CoGeO3 [C2/c] was studied in r2SCAN+U, where its unit cell volume equals 443.6 Å³, its number of formula units Z equals 8 and its volume per atom equals 11.09 Å³.
Within DFT (PBEsol), RbAsH [P-1] (remark: doubtful: it relaxed to a cell whose proportions differ from the given one's by over 8%) is found to have a unit cell volume (Z = 2) of 148.6 Å³ and a volume per atom of 24.77 Å³.